Computed values

formula; space group; functional; result
Ba2RhP; Amm2, #38; r²SCAN+rVV10; "plasma energy ħω_p 1.32 eV; root-mean-square Fermi velocity 3.09 ×10⁵ m/s; bulk resistivity × electron mean free path 101 ×10⁻¹⁶ Ω m²; minimum plasma energy ħω_p 0.76 eV; maximum plasma energy ħω_p 1.99 eV; ρ0λ along the best axis 49.8 ×10⁻¹⁶ Ω m²"
Sr2Ir2O7; Fd-3m, #227; r2SCAN meta-GGA; "plasma energy ħω_p 2.20 eV; root-mean-square Fermi velocity 2.11 ×10⁵ m/s; bulk resistivity × electron mean free path 23.3 ×10⁻¹⁶ Ω m²; spin polarization of the current -41 %"
SrCaPtGa; Amm2; r2SCAN meta-GGA; "plasma energy ħω_p 4.08 eV; root-mean-square Fermi velocity 5.49 ×10⁵ m/s; bulk resistivity × electron mean free path 17.7 ×10⁻¹⁶ Ω m²; minimum plasma energy ħω_p 2.44 eV; maximum plasma energy ħω_p 5.36 eV; ρ0λ along the best axis 10.9 ×10⁻¹⁶ Ω m²"
Ca3Mg2In3; Immm; r2SCAN meta-GGA; "plasma energy ħω_p 3.89 eV; root-mean-square Fermi velocity 6.51 ×10⁵ m/s; bulk resistivity × electron mean free path 23.4 ×10⁻¹⁶ Ω m²; minimum plasma energy ħω_p 3.49 eV; maximum plasma energy ħω_p 4.48 eV; ρ0λ along the best axis 18.9 ×10⁻¹⁶ Ω m²"
Hf2RhZn; P4/mmm, #123; r2SCAN meta-GGA; "plasma energy ħω_p 4.32 eV; root-mean-square Fermi velocity 4.44 ×10⁵ m/s; bulk resistivity × electron mean free path 12.6 ×10⁻¹⁶ Ω m²; minimum plasma energy ħω_p 3.96 eV; maximum plasma energy ħω_p 4.97 eV; ρ0λ along the best axis 9.71 ×10⁻¹⁶ Ω m²"
K3Pu3SbSe8; R-3m; r²SCAN+rVV10; "plasma energy ħω_p 0.27 eV; root-mean-square Fermi velocity 0.32 ×10⁵ m/s; bulk resistivity × electron mean free path 322 ×10⁻¹⁶ Ω m²; minimum plasma energy ħω_p 0.10 eV; maximum plasma energy ħω_p 0.32 eV; ρ0λ along the best axis 230 ×10⁻¹⁶ Ω m²"
Li2PdGa; F-43m; r2SCAN meta-GGA; "plasma energy ħω_p 7.60 eV; root-mean-square Fermi velocity 9.42 ×10⁵ m/s; bulk resistivity × electron mean free path 8.26 ×10⁻¹⁶ Ω m²"
Sc3AgAu2; P4/mmm, #123; r2SCAN meta-GGA; "plasma energy ħω_p 5.38 eV; root-mean-square Fermi velocity 5.94 ×10⁵ m/s; bulk resistivity × electron mean free path 10.5 ×10⁻¹⁶ Ω m²; minimum plasma energy ħω_p 4.97 eV; maximum plasma energy ħω_p 5.57 eV; ρ0λ along the best axis 9.59 ×10⁻¹⁶ Ω m²"